Computed values

| Crystal | Space group | Theory | Result |
|---|---|---|---|
| orthorhombic ZrCs₂As₂ | Ibam, No. 72 | r2SCAN+rVV10 | electron mass (along c) 0.79 m_e; electron mass (along a) 1.4 m_e; electron mass (along b) 4.4 m_e |
| NaGeBr3 | R3c | r2SCAN+rVV10 | electron mass (in the ab plane) 0.72 m_e; electron mass (along c) 0.61 m_e |
| monoclinic YNMO | C2/m, No. 12 | r2SCAN+U | electron mass (along b) 1.6 m_e; electron mass (at 11° from [10−1]) 2.0 m_e; electron mass (at 24° from [101]) 2.6 m_e |
| C5H8N10 | P21 | r2SCAN+rVV10 | electron mass (along a) 7.0 m_e; electron mass (along b) 44 m_e |
| Ni5O8 | Imm2 | r2SCAN+U | electron mass (along b) 1.3 m_e; electron mass (along c) 14 m_e; electron mass (along a) 30 m_e |
| triclinic C₂₆H₂₆Cd₂N₄O₁₀ | P-1, No. 2 | r2SCAN+rVV10 | electron mass (at 18° from [110]) 33 m_e; electron mass (at 23° from [1−10]) 42 m_e |
| monoclinic SnSmF₇ | P2₁/c, No. 14 | DFT-r2SCAN | electron mass (at 3° from the normal to the ab plane) 0.75 m_e; electron mass (along b) 0.87 m_e; electron mass (at 3° from a) 0.94 m_e |
| monoclinic Sr₂AgB₂O₆ | C2/m, No. 12 | DFT-r2SCAN | electron mass (along b) 0.40 m_e; electron mass (at 4° from the normal to the ab plane) 28 m_e |
| triclinic C₁₀H₂₀MnO₁₂ | P-1, No. 2 | r2SCAN+U+rVV10 | electron mass (at 11° from [1−10]) 1.1 m_e; electron mass (at 20° from [110]) 3.0 m_e |
| monoclinic CrMn₃MgO₈ | C2/m, No. 12 | r2SCAN+U | electron mass (at 18° from the normal to the bc plane) 0.88 m_e; electron mass (at 18° from c) 1.1 m_e; electron mass (along b) 1.2 m_e |
| rhombohedral RbK₃N₄O₁₂ | R32, No. 155 | DFT-r2SCAN | electron mass (in the ab plane) 1.7 m_e; electron mass (along c) 4.6 m_e |
| monoclinic Na₃YP₂O₈ | C2/m, No. 12 | DFT-r2SCAN | electron mass (at 9° from [10−1]) 0.49 m_e; electron mass (at 4° from [101]) 0.53 m_e; electron mass (along b) 0.55 m_e |
| orthorhombic tetraindium triselenide | Pnnm, No. 58 | r2SCAN+rVV10 | electron mass (along b) 0.15 m_e; electron mass (along a) 0.17 m_e; electron mass (along c) 0.19 m_e |
| CoSb2S2O4F12 | P-1 | r2SCAN+U+rVV10 | electron mass (at 42° from the normal to the ab plane) 3.8 m_e; electron mass (at 31° from the normal to the bc plane) 13 m_e; electron mass (at 26° from b) 17 m_e |
| monoclinic lanthanum calcium oxyborate | Cm, No. 8 | DFT-r2SCAN | electron mass (along c) 0.60 m_e; electron mass (along b) 0.99 m_e; electron mass (normal to the bc plane) 3.4 m_e |
| monoclinic C₁₀H₁₀N₂O₂S | Cc, No. 9 | r2SCAN+rVV10 | electron mass (at 16° from the normal to the bc plane) 1.8 m_e; electron mass (along b) 4.2 m_e; electron mass (at 16° from c) 28 m_e |
| Ba2Te3O10 | C2/m | DFT-r2SCAN | electron mass (along b) 0.58 m_e; electron mass (at 17° from [101]) 0.97 m_e; electron mass (at 22° from c) 6.2 m_e |
| orthorhombic Ni₃Rb₂Te₄ | Fmmm, No. 69 | r2SCAN+rVV10 | electron mass (along a) 0.52 m_e; electron mass (along c) 0.76 m_e; electron mass (along b) 1.1 m_e |
| monoclinic BiPrCs₂S₄ | P2/m, No. 10 | r2SCAN+rVV10 | electron mass (along b) 0.20 m_e; electron mass (at 15° from [101]) 0.70 m_e; electron mass (at 6° from [10−1]) 1.7 m_e |
| monoclinic NiS₆F₂ | C2/m, No. 12 | r2SCAN+rVV10 | electron mass (at 10° from [10−1]) 3.8 m_e; electron mass (along b) 4.5 m_e; electron mass (at 32° from the normal to the ab plane) 12 m_e |
| orthorhombic HgMgLi₂F₈ | Cmmm, No. 65 | DFT-r2SCAN | electron mass (along c) 3.1 m_e; electron mass (along b) 8.4 m_e; electron mass (along a) 12 m_e |
| trigonal VNpI₆ | P-31m, No. 162 | r2SCAN+U+rVV10 | electron mass (in the ab plane) 29 m_e; electron mass (along c) 2.1 m_e |
| tetragonal FeRaCl₄ | I4₁22, No. 98 | r2SCAN+U+rVV10 | electron mass (in the ab plane) 42 m_e |
| tetragonal ReK₃H₈ | I-42m, No. 121 | DFT-r2SCAN | electron mass (in the ab plane) 2.7 m_e; electron mass (along c) 1.1 m_e |
| KAcSnS4 | P21/m | r2SCAN+rVV10 | electron mass (along b) 0.47 m_e; electron mass (at 8° from a) 0.76 m_e; electron mass (at 8° from the normal to the ab plane) 2.1 m_e |
| monoclinic Ho₂DyRb₃O₆ | C2/m, No. 12 | DFT-r2SCAN | electron mass (along a) 0.55 m_e; electron mass (along b) 0.55 m_e; electron mass (normal to the ab plane) 0.64 m_e |
| trirutile-type nickel tantalate | - | r2SCAN+U | electron mass (in the ab plane) 3.8 m_e; electron mass (along c) 1.1 m_e |
| Li2PbP2O7 | R32 | DFT-r2SCAN | electron mass (in the ab plane) 2.2 m_e; electron mass (along c) 1.0 m_e |
| triclinic MnMg₄N₄ | P-1, No. 2 | DFT-r2SCAN | electron mass (at 19° from [1−1−1]) 0.94 m_e; electron mass (at 23° from [01−1]) 2.0 m_e; electron mass (at 16° from [110]) 15 m_e |
| rhombohedral Pb₃GeBr₈ | R-3m, No. 166 | r2SCAN+rVV10 | electron mass (in the ab plane) 0.37 m_e |
| rhombohedral TiPu₃Tl₄S₈ | R-3m, No. 166 | r2SCAN+rVV10 | electron mass (in the ab plane) 9.5 m_e; electron mass (along c) 9.5 m_e |
| Ca3CoScO6 | R-3c | r2SCAN+U | electron mass (in the ab plane) 7.7 m_e; electron mass (along c) 7.2 m_e |